Calculated properties

Calculations on MoPt2Au2 [P-3m1] with vdW-DF3-opt1 yield a conventional cell volume of 80.28 Å³ and a number of formula units Z of 1.
With r2SCAN+rVV10, we obtain for BaLaAu [No. 194] a volume of the unit cell (6 atoms) of 192.1 Å³.
Calculations on GdZnAsO [No. 129] with DFT-r2SCAN yield a cell volume V of 140.4 Å³ and a number of atoms in the cell of 8.
Calculations on LiCu2TaSe4 [No. 111] with DFT-r2SCAN yield a cell volume of 201.7 Å³ and a number of atoms in the cell of 8.
With r2SCAN+rVV10, we obtain for Rb3TlCe2Se6 [No. 12] a cell volume V (Z = 2) of 781.7 Å³.
With DFT-r2SCAN, we obtain for Mg2AgGaS4 [Fmm2] a cell volume V (32 atoms) of 705.2 Å³ and a volume per atom of 22.04 Å³.
With DFT-r2SCAN, we obtain for FePt2Ge [No. 225] a volume of the conventional unit cell (Z = 4) of 235.8 Å³.
Calculations on Ba2ZrGeO6 [No. 123] with MS0 yield a cell volume of 135.3 Å³ and a number of formula units Z of 1.